Calculated properties

| Compound | Symmetry | Functional | Colour CIELAB (L*) | Colour CIELAB (a*) | Colour CIELAB (b*) | Colour CIELAB (C*) |
|---|---|---|---|---|---|---|
| Ru6Ti5Hf | Immm | r2SCAN | 81 | 0.00 | -1 | 1 |